compound  symmetry  theory  specific heat at 300 K [J/(g K)]
Ga3AlN4  Pm  r2SCAN  0.466